First-principles data

| formula | space group | case | method | remark | result |
|---|---|---|---|---|---|
| CsCo2S2 | I4/mmm | - | r²SCAN | - | imaginary part of the interband dielectric function at 0.5 eV 0.33; imaginary part of the interband dielectric function at 0.75 eV 1.3; imaginary part of the interband dielectric function at 1 eV 4.2; imaginary part of the interband dielectric function at 1.25 eV 5.6; imaginary part of the interband dielectric function at 1.5 eV 4.0; imaginary part of the interband dielectric function at 2 eV 4.5 |
| Ba2UN3 | Cmme | - | r²SCAN | - | electron band mass 1.10 m₀ |
| Cu2InAlS4 | I-4 | - | PBEsol, with HSE06's band energies | - | product of the electron mobility and the 3/2 power of the relative DOS effective mass 61 cm² V⁻¹ s⁻¹; c-axis electron mobility (tetragonal, trigonal or hexagonal) 490 cm² V⁻¹ s⁻¹ |
| KScSe4 | P4/nbm | - | r2SCAN+rVV10 | - | K 3p PDOS per atom integrated over occupied states 6.0; mean energy of the filled potassium 3p states measured from the valence band edge -14.50 eV; Sc 3d PDOS per atom integrated over occupied states 1.7; Se 4p PDOS per atom integrated over occupied states 4.5; mean energy of the filled selenium 4p states measured from the valence band edge -3.58 eV |
| BaTm2S4 | Pnma | - | r2SCAN+rVV10 | - | 1D u_rms(Ba) at 0 K 0.038 Å; 1D u_rms(Tm) at 0 K 0.034 Å; 1D u_rms(S) at 0 K 0.051 Å |
| HfTiV2N4 | R3m | - | GGA-PBEsol | - | compression modulus 305 GPa |
| Ba6ZrO8 | Fm-3m | - | r²SCAN | without LO-TO splitting | maximum zone-center phonon frequency (no LO-TO splitting) 544 cm⁻¹ |
| TiN(100) [Fm-3m] on Al4CO4(010) [Cmc2_1] | - | - | r2SCAN+rVV10 with HSE06 band edges | this method failed a lab check: a barrier's change between two metals on one substrate | n-type Schottky barrier 1.30 eV; p-type Schottky barrier 3.91 eV |
| BaFe2Se3 | Pm | - | r2SCAN+rVV10 | - | root mean square displacement (RMSD) of Se along the crystallographic a axis at 298 K 0.154 Å; b-axis RMS displacement of Se at 298 K 0.108 Å; square root of the c-axis mean-square displacement (MSD) of Se at 298 K 0.129 Å |
| K3Ag2PbF9 | P-3m1 | - | r²SCAN | - | electric field gradient V_zz at Ag -0.83 ×10²¹ V/m²; quadrupole asymmetry parameter for silver 0.00; electric field gradient V_zz at Pb -9.30 ×10²¹ V/m²; quadrupole asymmetry parameter for lead 0.00 |
| ZnIn2Te2Se2 | C2 | - | r2SCAN+rVV10 and r2SCAN | signs depend on the cell's orientation | piezoelectric strain coefficient d14 1.0 pC/N; piezoelectric strain coefficient d16 9.1 pC/N; piezoelectric strain coefficient d21 2.4 pC/N; piezoelectric strain coefficient d22 1.3 pC/N; piezoelectric strain coefficient d23 -4.4 pC/N; piezoelectric strain coefficient d25 3.6 pC/N |
| Ba2Sn2Bi2As | C2/m | - | r2SCAN+rVV10 | elastically unstable | single-crystal elastic constant C44 8.5 GPa; single-crystal elastic constant C55 7.9 GPa; single-crystal elastic constant C66 2.5 GPa; single-crystal elastic constant C15 8.5 GPa; single-crystal elastic constant C25 -0.4 GPa; single-crystal elastic constant C35 7.2 GPa |
| Zr4GaAl | P4/mcc | - | r²SCAN | - | reflectivity for light of wavelength 450 nm 51 %; reflectivity for light of wavelength 550 nm 51 %; reflectivity for light of wavelength 633 nm 49 %; reflectivity for light of wavelength 650 nm 49 % |
| bixbyite In2O3 | Ia-3 | C on O's site next to Sn on In's site | r²SCAN | - | metastable ε(4+/3+) − E_v 1.27 eV; metastable ε(3+/2+) − E_v 1.02 eV; metastable ε(2+/1+) − E_v 1.64 eV; metastable ε(1+/0) − E_v 1.38 eV |
| tetragonal rutile SnO2 | - | F–Ta complex (F_O–Ta_Sn) | r²SCAN | - | relative energy of the most stable configuration found at 3.61 Å separation (q = +2, closest pair set to zero) -0.08 eV; relative energy of the most stable configuration found at 3.81 Å separation (q = +2, closest pair set to zero) 0.01 eV; relative energy of the most stable configuration found at 4.26 Å separation (q = +2, closest pair set to zero) -0.10 eV; relative energy of the most stable configuration found at 4.67 Å separation (q = +2, closest pair set to zero) -0.03 eV; relative energy of the most stable configuration found at 4.83 Å separation (q = +2, closest pair set to zero) -0.10 eV |
| Cu2ZnSnSe4 | I-42m | Sn vacancy, in the growth that favours it most | r2SCAN with HSE06 band edges | - | charge-state +2 formation energy (E_F at the VB maximum) 2.69 eV; charge-state +1 formation energy (E_F at the VB maximum) 2.80 eV; charge-state -1 formation energy (E_F at the VB maximum) 3.56 eV; charge-state -2 formation energy (E_F at the VB maximum) 3.85 eV; charge-state -3 formation energy (E_F at the VB maximum) 5.03 eV |